First-principles data

## rutile TiO2, Mg-Mg pair (Mg_Ti–Mg_Ti)
DFT-HSE06 results
remark: sensitive to the host's soft mode; Mg_Ti–Mg_Ti(-4) may not be converged
binding energy Eb (Fermi energy at mid-gap, positive means attraction): -0.04 eV
binding energy Eb (Fermi level at the host's own trapped electron's level, positive means attraction): -0.04 eV

## rhombohedral CdZnTeSe (space group #160)
r2SCAN + spin-orbit coupling results
intrinsic thermopower at 600 K: -512 uV/K
intrinsic thermopower at 900 K: -360 uV/K

## triclinic BaAg2GeSSe3 (space group #1), uniaxial strain ε = +1% along [100]
PET-OMat-S (machine-learned potential) results
volume: 27.3 Å3/atom

## tetragonal InAlP2 (indium aluminum phosphide) (space group #122), -3% equibiaxial strain in (001)
HISS+SOC results
lowest zone-center optical phonon frequency (negative if imaginary): 89.17 1/cm

## tetragonal Ba-Cu-Zn compound Ba2CuZn7 (space group #115)
DFT (LDA) results
remark: doubtful: it includes the strain energy of another functional's geometry
formation energy per atom: -0.10 eV per atom

## Pt(001) in contact with V2O5(001)
r2SCAN+rVV10 results
remark: this method failed a lab check: a work of adhesion's change between two substrates
separation work: 0.700 J/m^2
work of adhesion (limited to the metal's work of cohesion): 0.698 J/m^2
wetting angle θ: 136 °

## rhombohedral Y-Th-Ru compound Y3ThRu4 (space group #166)
DFT-r2SCAN results
mean Bader effective charge QB of Y: 1.55 e
mean Bader effective charge QB of Th: 1.23 e
mean Bader effective charge QB of Ru: -1.47 e

## β-K2AgF4
r2SCAN shifted to the HSE06 gap results
n(0): 1.52
electronic dielectric constant: 2.31
refractive index at a wavelength of 589 nm: 1.54
Δn(λ → ∞): 0.122
birefringence at 589 nm: 0.142
Abbe's number: 29